First-principles data

1. indium aluminum selenide InAlSe$_{2}$ [#15]: r2SCAN+rVV10 total spin moment 0.00 μB per formula unit
2. Mn-Au-Al compound MnAuAl [#123]: DFT (r2SCAN) total spin moment 3.67 μB per formula unit
3. CuMg(SO4)2 [P21/c]: r2SCAN+U total spin moment 0.00 μB per formula unit
4. natroxalate (sodium ethanedioate): r2SCAN+rVV10 total spin moment 0.00 μB per formula unit
5. LaMnNP [#129]: DFT (r2SCAN) total spin moment 1.9 μB per formula unit
6. Hg$_{2}$P$_{2}$SSi [#119]: DFT (r2SCAN) total spin moment 0.00 μB per formula unit
7. caesium aluminate (CsAlO$_{2}$) [#227]: hybrid DFT (HSE06) total spin moment 0.00 μB per formula unit
8. indium oxide hydroxide (InO(OH)) [#31]: r2SCAN+rVV10 total spin moment 0.00 μB per formula unit
9. Sr8O7(O2) [C2/c]: DFT (r2SCAN) total spin moment 0.00 μB per formula unit
10. manganese cobalt arsenide Mn$_{8}$Co$_{13}$As$_{8}$ [#119]: DFT (r2SCAN) total spin moment 39.10 μB per formula unit
11. Cr-Co-Ga compound Cr$_{2}$CoGa [#11]: DFT (r2SCAN) total spin moment 0.00 μB per formula unit
12. nickel iridium oxide Ni$_{2}$IrO$_{5}$ [#2]: r2SCAN+U total spin moment 2.2 μB per formula unit
13. KCa3Al3Ge3O14 [Cm]: DFT (r2SCAN) total spin moment 0.00 μB per formula unit
14. magnesium scandium telluride Mg$_{2}$Sc$_{2}$Te$_{5}$ [#2]: DFT (r2SCAN) total spin moment 0.00 μB per formula unit
15. tungsten(VI) oxytetrafluoride (WOF$_{4}$) [#79]: DFT (r2SCAN) total spin moment 0.00 μB per formula unit
16. lithium copper oxide Li$_{3}$CuO$_{2}$ [#58]: r2SCANh total spin moment 0.00 μB per formula unit
17. BrCo$_{2}$N [#156]: DFT (r2SCAN) (remark: another spin order may be lower) total spin moment 3.95 μB per formula unit
18. Li2Mo3Se3S [P1]: r2SCAN+rVV10 total spin moment 0.00 μB per formula unit
19. InGeS [P-3m1]: r2SCAN+rVV10 total spin moment 0.00 μB per formula unit
20. bismuth sesquioxide (Bi$_{2}$O$_{3}$) [#173]: DFT (r2SCAN) total spin moment 0.00 μB per formula unit
21. indium manganese iron oxide In$_{2}$MnFeO$_{6}$ [#14]: DFT (r2SCAN) total spin moment 0.01 μB per formula unit
22. calcium scandium oxide (CaSc$_{2}$O$_{4}$) [#227]: DFT-PBE total spin moment 0.00 μB per formula unit
23. GaCrV3Se8 [R3m]: DFT (r2SCAN) total spin moment 8.00 μB per formula unit
24. potassium beryllium phosphide K$_{2}$BeP$_{2}$ [#36]: r2SCAN+rVV10 total spin moment 0.00 μB per formula unit
25. titanous chloride (TiCl$_{3}$) [#15]: r2SCAN+U+rVV10 total spin moment 1.0 μB per formula unit
26. Lu-Hf-Co-Ga compound Lu$_{3}$HfCo$_{7}$Ga [#160]: DFT (r2SCAN) total spin moment 7.74 μB per formula unit
27. potassium thallium indium telluride K$_{2}$TlInTe$_{4}$ [#121]: DFT-PBEsol total spin moment 0.00 μB per formula unit
28. MoPdAg2 [P4/nmm, tetragonal]: DFT (r2SCAN) total spin moment 0.00 μB per formula unit
29. rhodium ruthenium telluride Rh$_{6}$RuTe$_{8}$ [#164]: r2SCAN+rVV10 total spin moment 0.00 μB per formula unit
30. Cu4Ti3O8 [P2/m]: DFT (r2SCAN) total spin moment 0.00 μB per formula unit
31. strontium lead sulfide Sr$_{3}$PbS$_{4}$ [#166]: DFT (r2SCAN) total spin moment 0.00 μB per formula unit
32. Fe3MnCo2Ni6 [Pm]: DFT-PBEsol (remark: another spin order may be lower) total spin moment 17.67 μB per formula unit